Computed values

Task: estimate the r2SCAN + spin-orbit coupling result for electrons in Ge2 Rh1 Y1 (Immm, no. 71) (remark: The undoped crystal's own electrons and holes change the coefficient by 10 μV/K or more up to 10²¹ per cm³ at 300 K, up to 10²¹ at 600 K and up to 10²¹ at 900 K, and the second set's often at heavier doping and lower temperature too. Those values hang on the overlap, and on giving electrons and holes the same relaxation time).
Answer: Seebeck coefficient S at T = 300 K and doping concentration 1e+18 cm⁻³ -3 μV/K, Seebeck coefficient S at T = 300 K and doping concentration 1e+19 cm⁻³ -3 μV/K, Seebeck coefficient S at T = 300 K and doping concentration 1e+20 cm⁻³ -3 μV/K and Seebeck coefficient S at T = 300 K and doping concentration 1e+21 cm⁻³ -4 μV/K

Task: estimate the r2SCAN + spin-orbit coupling result for holes in Mg1 N2 Zn2 (P3̄m1, no. 164) (remark: The undoped crystal's own electrons and holes change the coefficient by 10 μV/K or more up to 10¹⁸ per cm³ at 600 K and up to 10¹⁹ at 900 K, and the second set's often at heavier doping and lower temperature too. Those values, of which some even have their sign reversed, hang on the gap, and on giving electrons and holes the same relaxation time. r2SCAN usually makes a gap too narrow. HSE06 gives these bands a gap of 1.45 eV).
Answer: Seebeck coefficient S at T = 300 K and doping concentration 1e+18 cm⁻³ 587 μV/K, Seebeck coefficient S at T = 300 K and doping concentration 1e+19 cm⁻³ 390 μV/K, Seebeck coefficient S at T = 300 K and doping concentration 1e+20 cm⁻³ 201 μV/K and Seebeck coefficient S at T = 300 K and doping concentration 1e+21 cm⁻³ 58 μV/K